Computed values

RbHf4Zr2TiN8 in R-3m by DFT-r2SCAN => crystal density 9.50 g cm⁻³, decomposition energy ΔE_d (compound minus competing phases) 54 meV/atom, E_coh per atom 6.79 eV per atom, D(E_F) 0.24 per eV per atom
TaRu2Si in P4/mmm by DFT-r2SCAN => crystal density 12.24 g cm⁻³, avg. NN distance r_NN 2.575 angstrom, lattice parameter along the a axis 2.949 angstrom, lattice constant c 6.418 angstrom, mean bond length between the Ta site and its 12 nearest neighbours 2.821 angstrom
CeHfNi2 in Amm2 by DFT-r2SCAN => crystal density 10.17 g cm⁻³, decomposition energy ΔE_d (compound minus competing phases) 116 meV/atom, E_coh per atom 5.24 eV per atom, D(E_F) 0.80 per eV per atom
V12Al3Sn in Pmmm by DFT-r2SCAN => crystal density 5.89 g cm⁻³
Cs2InAsTe in Pbcm by r2SCAN+rVV10 => crystal density 4.59 g cm⁻³, decomposition energy ΔE_d (compound minus competing phases) 48 meV/atom, E_coh per atom 2.80 eV per atom
ordered Sr0.5Ca0.5ZrO3 in Pmc21 by DFT-r2SCAN => crystal density 5.03 g cm⁻³, decomposition energy ΔE_d (compound minus competing phases) 9 meV/atom, E_coh per atom 6.81 eV per atom
RbKAuBi in Pbcm by r2SCAN+rVV10 => crystal density 6.06 g cm⁻³, decomposition energy ΔE_d (compound minus competing phases) 0 meV/atom, E_coh per atom 2.50 eV per atom
KPdSn3 in I4mm by DFT-r2SCAN => crystal density 6.18 g cm⁻³, decomposition energy ΔE_d (compound minus competing phases) 19 meV/atom, E_coh per atom 3.29 eV per atom, D(E_F) 0.45 per eV per atom
non-crystalline 36.4Nb2O5–39.4HfO2–15.2Y2O3–9.1ZrO2 (mol%) by r2SCAN+rVV10 (remark: a learned potential made the glass) => volumetric mass density 5.92 g cm⁻³
K3SbO4 in P2/c by DFT-r2SCAN => crystal density 3.88 g cm⁻³, decomposition energy ΔE_d (compound minus competing phases) 37 meV/atom, E_coh per atom 3.76 eV per atom
Chevrel phase CeMo6S8 by DFT-r2SCAN => crystal density 5.79 g cm⁻³
ordered Hg0.5Cd0.5I2 in I-4 by DFT (LDA) => crystal density 6.10 g cm⁻³, decomposition energy ΔE_d (compound minus competing phases) 15 meV/atom
Sc3N in C2/m by DFT-r2SCAN => crystal density 3.33 g cm⁻³, decomposition energy ΔE_d (compound minus competing phases) 100 meV/atom, E_coh per atom 5.22 eV per atom, D(E_F) 0.49 per eV per atom
SrCuCo2F8 in Cmmm by r2SCAN+U => crystal density 4.34 g cm⁻³
non-crystalline 40In2O3-26.7Ga2O3-33.3SnO2 (mol%) by r2SCAN+rVV10 (remark: a learned potential made the glass) => volumetric mass density 6.41 g cm⁻³
ZrSeS in P21/m by r2SCAN+rVV10 => crystal density 4.59 g cm⁻³, decomposition energy ΔE_d (compound minus competing phases) 2 meV/atom, E_coh per atom 5.60 eV per atom
Sc2WN4 in Pbam by DFT-r2SCAN => crystal density 7.07 g cm⁻³, E_coh per atom 6.37 eV per atom
ZnAlON in Pmc21 by DFT-r2SCAN => crystal density 4.60 g cm⁻³, decomposition energy ΔE_d (compound minus competing phases) -14 meV/atom
CoGeON in P4/mmm by DFT-r2SCAN => crystal density 6.83 g cm⁻³
ZnMoO4 in C2/c by DFT-HSE06 => crystal density 5.315 g cm⁻³, avg. NN distance r_NN 1.814 angstrom, lattice parameter along the a axis 10.87 angstrom, lattice parameter b 5.996 angstrom, lattice constant c 4.814 angstrom, conventional unit cell angle β 116.2 degrees [measured: ZnMoO4 (P-1): density 4.34 g/cm³]
ScCo2Al in Fm-3m by DFT-r2SCAN => crystal density 5.99 g cm⁻³
Fe3AlC in R-3m by DFT-r2SCAN => crystal density 6.18 g cm⁻³, decomposition energy ΔE_d (compound minus competing phases) 118 meV/atom, E_coh per atom 5.07 eV per atom, D(E_F) 0.64 per eV per atom
Ba2PdSi3 in Fmmm by DFT-r2SCAN => crystal density 5.01 g cm⁻³, decomposition energy ΔE_d (compound minus competing phases) -18 meV/atom, E_coh per atom 4.34 eV per atom, D(E_F) 0.58 per eV per atom
Ga2VO4 in Imma by r2SCAN+U => crystal density 5.78 g cm⁻³, decomposition energy ΔE_d (compound minus competing phases) 49 meV/atom, D(E_F) 0.04 per eV per atom